{"formula": "CoCdO₂", "sg": "#160", "xc": "MACE-MPA-0 (machine-learned potential)", "remark": "not the ground state", "conventional cell volume (hexagonal axes, 12 atoms) [Å³]": 173.0}
{"formula": "Sb₄Se₃S₃", "sg": "#10", "xc": "PBE+D3(BJ)", "unit cell volume [Å³]": 249.4, "number of formula units Z": 1}
{"formula": "PtWTi₂", "sg": "#225", "xc": "DFT-LDA", "unit cell volume [Å³]": 235.8, "number of atoms in the cell": 16, "volume per atom [Å³]": 14.74}
{"formula": "AlFe₃Ta₂Sb", "sg": "#62", "xc": "r²SCAN", "volume of the conventional unit cell [Å³]": 409.6, "number of atoms in the cell": 28, "volume per atom [Å³]": 14.63}
{"formula": "Sn₁₃Ge₄", "sg": "#227", "xc": "r²SCAN", "cell volume (Z = 8) [Å³]": 5024}
{"formula": "ThCd3", "sg": "P63/mmc", "xc": "r²SCAN", "unit cell volume (8 atoms) [Å³]": 198.8, "volume per atom [Å³]": 24.85}
{"formula": "Ni₅PdB₂", "sg": "#71", "xc": "r²SCAN", "unit cell volume [Å³]": 162.3, "number of atoms in the cell": 16, "volume per atom [Å³]": 10.15}
{"formula": "Co₃NiAs₄Te₄", "sg": "#146", "xc": "r²SCAN", "volume of the unit cell (hexagonal axes) [Å³]": 652.0, "number of atoms in the cell": 36}
{"formula": "In2AlN2As", "sg": "P3m1", "xc": "GGA-PBEsol", "cell volume [Å³]": 102.2, "number of atoms in the cell": 6, "volume per atom [Å³]": 17.03}
{"formula": "Co₂Cu₄K₂S₅", "sg": "#139", "xc": "GGA-PBEsol", "cell volume (Z = 2) [Å³]": 432.9, "volume per atom [Å³]": 16.65}
{"formula": "Pt₇Ba₃B₂", "sg": "#166", "xc": "r²SCAN", "volume of the conventional unit cell (hexagonal axes) [Å³]": 667.1, "number of formula units Z": 3, "volume per atom [Å³]": 18.53}
{"formula": "SnO", "sg": "#31", "xc": "rVV10", "conventional cell volume (Z = 2) [Å³]": 78.82}
{"formula": "Cu2FeSnSe4", "sg": "I-42m", "xc": "GGA-PBE", "volume of the conventional unit cell (16 atoms) [Å³]": 378.3}
{"formula": "UBa₂Na₃O₆", "sg": "#12", "xc": "r2SCAN+U", "unit cell volume (24 atoms) [Å³]": 410.9}
{"formula": "hexagonal close-packed Lu", "xc": "r2SCAN+rVV10", "unit cell volume (2 atoms) [Å³]": 57.41, "volume per atom [Å³]": 28.71}
{"formula": "V₂P₂O₇", "sg": "#12", "xc": "r2SCAN+rVV10", "unit cell volume (Z = 2) [Å³]": 242.4}